DFT results

With DFT-LDA, we obtain for ZnGa2Se3Te (C2) a cell volume V of 692.6 Å³ and a number of formula units Z of 4.

Calculations on BaSr3Cl8 (barium strontium chloride) (Pm-3m, #221) with DFT (PBEsol) yield a cell volume V of 342.4 Å³ and a number of formula units Z of 1.

Calculations on TeSe (P4/mmm) with DFT (PBEsol) yield a cell volume V (2 atoms) of 53.64 Å³.

Calculations on the Cu-Sn compound Cu5Sn (P-6m2, #187) with MACE-MPA-0 (machine-learned potential) yield a cell volume V of 88.57 Å³ and a number of formula units Z of 1.

Calculations on GaBNSb (R3m, #160) with rev-vdW-DF2 yield a cell volume V (hexagonal axes, Z = 3) of 171.3 Å³.

Calculations on K2NbMo5S6 (Pm) with r²SCAN+rVV10 yield a cell volume V (14 atoms) of 292.7 Å³.

With DFT (PBEsol), we obtain for Nb2SiAs (P63/mmc) a cell volume V of 137.0 Å³ and a number of atoms in the cell of 8.

Calculations on rock-salt tantalum monocarbide with RPBE yield a cell volume V of 90.95 Å³ and a number of formula units Z of 4.